DFT results

crystal & symmetry & system & functional & remark & result \\
\hline
B4 Ca1 S7 & Pmn2₁ & Li_Ca & r2SCAN with HSE06 band edges & further charges may be stable & zero-phonon line (ZPL) for electron capture at q = 0 3.19 eV; lattice reorganization energy λ (e⁻ capture, initial q = 0) 0.38 eV; mean phonon energy ħω for electron capture at q = 0 51 meV; classical NMP barrier (e⁻ capture, initial charge state 0) 5.15 eV; luminescence peak if a centre of charge 0 captures an electron radiatively 2.81 eV; emission linewidth at 300 K for electron capture by the 0 charge state 0.38 eV \\
Al1 In1 P2 & I4̄2d & V_In & r2SCAN with HSE06 band edges & further charges may be stable & no-phonon line energy for hole trapping by the defect in charge state -2 1.19 eV; reorganization energy for hole capture by the q = -2 defect 0.22 eV; average vibrational quantum for hole capture by a center of charge -2 28 meV; lower bound to the Huang-Rhys S factor for hole capture at a centre in charge state -2 7.7; classical activation energy for non-radiative capture of a hole by the defect with charge -2 1.10 eV; vertical emission energy for radiative hole capture by the -2 state 0.97 eV \\
CsSbH2Cl8 & P-1 & interstitial H & r2SCAN+rVV10 with HSE06 band edges & - & no-phonon line energy for hole trapping by the defect in charge state 0 2.15 eV; reorganization energy for hole capture by the q = 0 defect 1.16 eV; vertical emission energy for radiative hole capture by the 0 state 0.98 eV; emission FWHM at 300 K for hole capture in charge state 0 0.62 eV \\
rhombohedral yttrium oxide fluoride & R3̄m & V_F & HSE06 & further charges may be stable & no-phonon line energy for hole trapping by the defect in charge state 0 5.28 eV; reorganization energy for hole capture by the q = 0 defect 1.59 eV; average vibrational quantum for hole capture by a center of charge 0 43 meV; lower bound to the Huang-Rhys S factor for hole capture at a centre in charge state 0 36.7; classical activation energy for non-radiative capture of a hole by the defect with charge 0 2.13 eV; vertical emission energy for radiative hole capture by the 0 state 3.69 eV \\